Formula & Symmetry & Theory & Poisson's ratio & Crystallographic density D_x [g cm⁻³] & Inverse volume compressibility [GPa] \\
\hline
Ge3La2Ni4Sn & P-4m2, tetragonal & DFT (r2SCAN) & 0.32 & 7.91 & 116 \\
GaGe4Ni3Y2 & P-4m2, tetragonal & DFT (r2SCAN) & 0.35 & 7.26 & 120 \\
AuC3Nb4 & P6_3/mmc, hexagonal & DFT (r2SCAN) & 0.33 & 9.56 & 243 \\